First-principles data

Crystal & Space group & Method & Result \\
\hline
Cs₂GeO₁₃P₄ & P-1 & r2SCAN+SOC & valence-band spin splitting 0.00 meV; coefficient α of the SOC-induced valence-band spin splitting 0.00 eV Å; conduction-band spin splitting 0.00 meV; spin-splitting strength α in the conduction band 0.00 eV Å \\
Ag2AlBS4 & I-4 & r2SCAN+SOC & valence-band spin splitting 20 meV; conduction-band spin splitting 0.00 meV \\
C₇H₅FO₂ & P2₁/c & r2SCAN+SOC & valence-band spin splitting 0.00 meV; coefficient α of the SOC-induced valence-band spin splitting 0.00 eV Å; conduction-band spin splitting 0.00 meV; spin-splitting strength α in the conduction band 0.00 eV Å \\
PbUSiO6·H2O & P21/c & r2SCAN+SOC & valence-band spin splitting 0.00 meV; coefficient α of the SOC-induced valence-band spin splitting 0.00 eV Å; conduction-band spin splitting 0.00 meV; spin-splitting strength α in the conduction band 0.00 eV Å \\
LiBaYCl6 & P-31c & r2SCAN+SOC & valence-band spin splitting 0.00 meV; coefficient α of the SOC-induced valence-band spin splitting 0.00 eV Å; conduction-band spin splitting 0.00 meV; spin-splitting strength α in the conduction band 0.00 eV Å \\
Cl₂I₄In₂Zr & C2/m & r2SCAN+SOC & valence-band spin splitting 0.00 meV; coefficient α of the SOC-induced valence-band spin splitting 0.00 eV Å; conduction-band spin splitting 0.00 meV; spin-splitting strength α in the conduction band 0.00 eV Å \\
C₁₅H₉ClO₂ & P-1 & r2SCAN+SOC & valence-band spin splitting 0.00 meV; coefficient α of the SOC-induced valence-band spin splitting 0.00 eV Å; conduction-band spin splitting 0.00 meV; spin-splitting strength α in the conduction band 0.00 eV Å \\
I₄Tl₂Zn & P2₁ & r2SCAN+SOC & valence-band spin splitting 130 meV; conduction-band spin splitting 75 meV; spin-splitting strength α in the conduction band 0.71 eV Å \\
BrCaGe & R-3m & r2SCAN+SOC & valence-band spin splitting 0.00 meV; coefficient α of the SOC-induced valence-band spin splitting 0.00 eV Å; conduction-band spin splitting 0.00 meV; spin-splitting strength α in the conduction band 0.00 eV Å \\
Ge₂O₄Sn & P4₂/mbc & r2SCAN+SOC & valence-band spin splitting 0.00 meV; coefficient α of the SOC-induced valence-band spin splitting 0.00 eV Å; conduction-band spin splitting 0.00 meV; spin-splitting strength α in the conduction band 0.00 eV Å \\
BrI₃Rb₂Sn & Immm & r2SCAN+SOC & valence-band spin splitting 0.00 meV; coefficient α of the SOC-induced valence-band spin splitting 0.00 eV Å; conduction-band spin splitting 0.00 meV; spin-splitting strength α in the conduction band 0.00 eV Å \\
Ga₂O₇PbSb₂ & R32 & r2SCAN+SOC & valence-band spin splitting 0.00 meV; coefficient α of the SOC-induced valence-band spin splitting 0.08 eV Å; conduction-band spin splitting 33 meV \\
ClH₂KS & Pmma & r2SCAN+SOC & valence-band spin splitting 0.00 meV; coefficient α of the SOC-induced valence-band spin splitting 0.00 eV Å; conduction-band spin splitting 0.00 meV; spin-splitting strength α in the conduction band 0.00 eV Å \\
LaO₈RbTe₂ & C2/c & r2SCAN+SOC & valence-band spin splitting 0.00 meV; coefficient α of the SOC-induced valence-band spin splitting 0.00 eV Å; conduction-band spin splitting 0.00 meV; spin-splitting strength α in the conduction band 0.00 eV Å \\
C₈H₇BF₃K & Pca2₁ & r2SCAN+SOC & valence-band spin splitting 0.00 meV; conduction-band spin splitting 0.00 meV \\
C₈H₆Cl₂HgN₄ & P2/c & r2SCAN+SOC & valence-band spin splitting 0.00 meV; coefficient α of the SOC-induced valence-band spin splitting 0.00 eV Å; conduction-band spin splitting 0.00 meV; spin-splitting strength α in the conduction band 0.00 eV Å \\
AgCr₄O₁₄Tl₃ & C2/c & r2SCAN+SOC & valence-band spin splitting 0.00 meV; coefficient α of the SOC-induced valence-band spin splitting 0.00 eV Å; conduction-band spin splitting 0.00 meV; spin-splitting strength α in the conduction band 0.00 eV Å \\
Cs₂F₆RbY & P-1 & r2SCAN+SOC & valence-band spin splitting 0.00 meV; coefficient α of the SOC-induced valence-band spin splitting 0.00 eV Å; conduction-band spin splitting 0.00 meV; spin-splitting strength α in the conduction band 0.00 eV Å \\
PtSO4 & Ibam & r2SCAN+SOC & valence-band spin splitting 0.00 meV; coefficient α of the SOC-induced valence-band spin splitting 0.00 eV Å; conduction-band spin splitting 0.00 meV; spin-splitting strength α in the conduction band 0.00 eV Å \\
OSZn₂ & I-42d & r2SCAN+SOC & valence-band spin splitting 0.00 meV; conduction-band spin splitting 0.00 meV \\
CsRb2Ag3P2 & R-3m & r2SCAN+SOC & valence-band spin splitting 0.00 meV; coefficient α of the SOC-induced valence-band spin splitting 0.00 eV Å; conduction-band spin splitting 0.00 meV; spin-splitting strength α in the conduction band 0.00 eV Å \\
AgCl₆Cs₂Ga & Fm-3m & r2SCAN+SOC & valence-band spin splitting 0.00 meV; coefficient α of the SOC-induced valence-band spin splitting 0.00 eV Å; conduction-band spin splitting 0.00 meV; spin-splitting strength α in the conduction band 0.00 eV Å \\
Cu₂S₃Ti & P2₁/m & r2SCAN+SOC & valence-band spin splitting 0.00 meV; coefficient α of the SOC-induced valence-band spin splitting 0.00 eV Å; conduction-band spin splitting 0.00 meV; spin-splitting strength α in the conduction band 0.00 eV Å \\
Cl₆LiTlZr & P-31c & r2SCAN+SOC & valence-band spin splitting 0.00 meV; coefficient α of the SOC-induced valence-band spin splitting 0.00 eV Å; conduction-band spin splitting 0.00 meV; spin-splitting strength α in the conduction band 0.00 eV Å \\
C₄H₄Br₄O₄Pb₃ & Pbcn & r2SCAN+SOC & valence-band spin splitting 0.00 meV; coefficient α of the SOC-induced valence-band spin splitting 0.00 eV Å; conduction-band spin splitting 0.00 meV; spin-splitting strength α in the conduction band 0.00 eV Å \\
KS₆SbTe₂ & R3 & r2SCAN+SOC & valence-band spin splitting 20 meV; coefficient α of the SOC-induced valence-band spin splitting 0.34 eV Å; conduction-band spin splitting 240 meV; spin-splitting strength α in the conduction band 1.2 eV Å \\
CuGe2P3 & Cc & r2SCAN+SOC & valence-band spin splitting 1 meV; coefficient α of the SOC-induced valence-band spin splitting 0.08 eV Å; conduction-band spin splitting 1 meV \\
Li2TlRhF6 & C2/c & r2SCAN+SOC & valence-band spin splitting 0.00 meV; coefficient α of the SOC-induced valence-band spin splitting 0.00 eV Å; conduction-band spin splitting 0.00 meV; spin-splitting strength α in the conduction band 0.00 eV Å \\
C₈H₈Cu₂N₈ & P2₁/c & r2SCAN+SOC & valence-band spin splitting 0.00 meV; coefficient α of the SOC-induced valence-band spin splitting 0.00 eV Å; conduction-band spin splitting 0.00 meV; spin-splitting strength α in the conduction band 0.00 eV Å \\
AlCu₂GaS₄ & I-4 & r2SCAN+SOC & valence-band spin splitting 0.00 meV; conduction-band spin splitting 0.00 meV \\
Au₃FrSe₂ & P-3m1 & r2SCAN+SOC & valence-band spin splitting 0.00 meV; coefficient α of the SOC-induced valence-band spin splitting 0.00 eV Å; conduction-band spin splitting 0.00 meV; spin-splitting strength α in the conduction band 0.00 eV Å \\
C₂I₃N₂Rb & Pmmn & r2SCAN+SOC & valence-band spin splitting 0.00 meV; coefficient α of the SOC-induced valence-band spin splitting 0.00 eV Å; conduction-band spin splitting 0.00 meV; spin-splitting strength α in the conduction band 0.00 eV Å \\